Simulation summary

With r2SCAN meta-GGA, we obtain for Pt7Ge2Sb (I4/mmm) a platinum 5d density of states at the Fermi energy per eV per platinum atom of 0.24, a germanium 4s density of states at the Fermi energy per eV per germanium atom of 0.060, a germanium 4p density of states at the Fermi energy per eV per germanium atom of 0.17, an antimony 5s density of states at the Fermi energy per eV per antimony atom of 0.085 and an antimony 5p density of states at the Fermi energy per eV per antimony atom of 0.22.
Calculations on Rh4Ni2Y3 (P-1) with r2SCAN meta-GGA yield an yttrium 4d density of states at the Fermi energy per eV per yttrium atom of 0.48, a nickel 3d density of states at the Fermi energy per eV per nickel atom of 0.85 and a rhodium 4d density of states at the Fermi energy per eV per rhodium atom of 0.63.
With r2SCAN meta-GGA, we obtain for Ir3VMg2 (Cmmm) a vanadium 3d density of states at the Fermi energy per eV per vanadium atom of 0.76 and an iridium 5d density of states at the Fermi energy per eV per iridium atom of 0.16.
With r2SCAN meta-GGA, we obtain for Zn8Cu4Ca (I4/mmm) a calcium 3d density of states at the Fermi energy per eV per calcium atom of 0.72, a copper 3d density of states at the Fermi energy per eV per copper atom of 0.091 and a zinc 3d density of states at the Fermi energy per eV per zinc atom of 0.007.
Calculations on InCr4Se8 (F-43m) with r2SCAN meta-GGA yield an indium 5s density of states at the Fermi energy per eV per indium atom of 0.001, an indium 5p density of states at the Fermi energy per eV per indium atom of 0.017, a chromium 3d density of states at the Fermi energy per eV per chromium atom of 0.62 and a selenium 4p density of states at the Fermi energy per eV per selenium atom of 0.63.
Calculations on AlGa2Ag4 (P-1) with r2SCAN meta-GGA yield a silver 4d density of states at the Fermi energy per eV per silver atom of 0.050, a gallium 4s density of states at the Fermi energy per eV per gallium atom of 0.10, a gallium 4p density of states at the Fermi energy per eV per gallium atom of 0.31 and an aluminum 3p density of states at the Fermi energy per eV per aluminum atom of 0.31.
With r2SCAN meta-GGA, we obtain for Fe3VSi4 (R3) a vanadium 3d density of states at the Fermi energy per eV per vanadium atom of 1.08, an iron 3d density of states at the Fermi energy per eV per iron atom of 0.63 and a silicon 3p density of states at the Fermi energy per eV per silicon atom of 0.091.
Calculations on ZnIr2Y4 (R-3m) with r2SCAN meta-GGA yield an yttrium 4d density of states at the Fermi energy per eV per yttrium atom of 0.74, an iridium 5d density of states at the Fermi energy per eV per iridium atom of 0.23 and a zinc 3d density of states at the Fermi energy per eV per zinc atom of 0.017.
With r2SCAN+rVV10, we obtain for Ag2Sr3As4 (C2/m) a strontium 4d density of states at the Fermi energy per eV per strontium atom of 0.047, a silver 4d density of states at the Fermi energy per eV per silver atom of 0.020, an arsenic 4s density of states at the Fermi energy per eV per arsenic atom of 0.020 and an arsenic 4p density of states at the Fermi energy per eV per arsenic atom of 0.16.
With r2SCAN meta-GGA, we obtain for RuZrSi (Pnma) a zirconium 4d density of states at the Fermi energy per eV per zirconium atom of 0.38, a ruthenium 4d density of states at the Fermi energy per eV per ruthenium atom of 0.34 and a silicon 3p density of states at the Fermi energy per eV per silicon atom of 0.12.
Calculations on TlPb2NpO8 (Cmmm) with r2SCAN meta-GGA yield an oxygen 2p density of states at the Fermi energy per eV per oxygen atom of 0.067.
Calculations on Sr7La (Fm-3m) with r2SCAN meta-GGA yield a strontium 4d density of states at the Fermi energy per eV per strontium atom of 0.63, a lanthanum 5d density of states at the Fermi energy per eV per lanthanum atom of 0.71 and a lanthanum 4f density of states at the Fermi energy per eV per lanthanum atom of 0.050.